Simulation summary

crystal & space group & case & functional & work function φ [eV] \\
\hline
Sc$_{4}$Mg$_{3}$Ni (101) surface & P4/mmm, No. 123 & Sc termination above Sc & r2SCAN meta-GGA & 3.3 \\
NaTa$_{3}$N$_{5}$ (100) surface & Cmcm, No. 63 & - & r2SCAN meta-GGA & 2.6 \\